VPd3Ni2SiGe2 (space group No. 6) | SevenNet-0 (machine-learned potential) (remark: doubtful: it relaxed to a cell whose proportions differ from the given one's by over 8%) | unit cell volume (Z = 1): 124.6 Å³